First-principles data

Task: estimate the r2SCAN+rVV10 shifted to the HSE06 gap result for tetragonal RbBaNpS₄ [I4mm].
Answer: refractive index in the long-wavelength limit 2.50, ε_inf 6.25, 589 nm refractive index 2.82, birefringence Δn at long wavelengths 0.113, optical birefringence at 589 nm 0.452 and direct absorption edge (α = 1 μm⁻¹) 1.57 eV

Task: estimate the DFT (PBEsol) result for tetragonal VTl₂F₄ [I4/mmm] (under biaxial strain of +2.4% in the (001) plane, other dimensions fixed).
Answer: magnetic moment per atom 0.40 μ_B/atom

Q: What does DFT (r2SCAN) give for triclinic Cs₂PuBr₃Cl₃ [P1]?
A: The magnetic moment per atom is 0.44 μ_B/atom.

Task: estimate the r2SCAN+rVV10 with HSE06 band edges result for Te vacancy in Mg3CdTe4 [P-4m2] (site 2g at 0 0.5 0.63, in the growth that favours it most).
Answer: formation energy E_f of the defect with charge +2 for a Fermi level at the top of the valence band -0.20 eV, formation energy E_f of the defect with charge +1 for a Fermi level at the top of the valence band 1.32 eV, formation energy E_f of the defect with charge 0 for a Fermi level at the top of the valence band 2.02 eV, formation energy E_f of the defect with charge -1 for a Fermi level at the top of the valence band 4.50 eV, formation energy E_f of the defect with charge -2 for a Fermi level at the top of the valence band 7.25 eV and formation energy E_f of the defect with charge -3 for a Fermi level at the top of the valence band 10.64 eV

Q: What does r2SCAN+rVV10 with HSE06 band edges give for R-3m Tl2O(0001) on P42/mnm MgF2(100)?
A: The VBM of Tl₂O relative to MgF₂ is 6.25 eV and the CBM of Tl₂O relative to MgF₂ is -2.42 eV.

Task: estimate the r2SCAN+rVV10 result for monoclinic C₁₈H₂₀N₂O₆S₂ [C2].
Answer: number of electrons in occupied 2p states per C atom 2.6, band center ε_2p − E_VBM of occupied C states -5.60 eV, number of electrons in occupied 1s states per H atom 0.6, band center ε_1s − E_VBM of occupied H states -5.82 eV, number of electrons in occupied 2p states per O atom 4.7 and band center ε_2p − E_VBM of occupied O states -4.05 eV

Q: What does r2SCAN+U+rVV10 give for monoclinic Cs₂MnI₄ [P2₁/m]?
A: The Mn spin moment magnitude (with SOC) is 4.48 μ_B.

Task: estimate the rVV10 result for triclinic C₁₂H₁₄MnN₄O₁₄ [P1̄].
Answer: largest local magnetic moment (spin contribution) 3.612 μ_B

Task: estimate the r2SCAN + spin-orbit coupling result for VPdPtAu [P4mm].
Answer: m_orb(V) for M ∥ a 0.039 μ_B

Q: What does DFT (r2SCAN) give for triclinic Mg₂Nb₂O₇ [P1̄]?
A: The ε_inf is 3.74, the ε0 − ε∞ is 9.75, the refractive index is 1.93, the Δn is 0.134, the reflectivity below the band gap is 0.101 and the αe is 15.9 Å³ per formula unit.

Q: What does DFT (r2SCAN) give for rhombohedral WZnO₂ [R3̄m]?
A: The volume per atom is 12.0 Å³/atom.

Task: estimate the r2SCAN+U result for monoclinic Mn₂Ge₃O₈ [C2/m].
Answer: bulk modulus K 165 GPa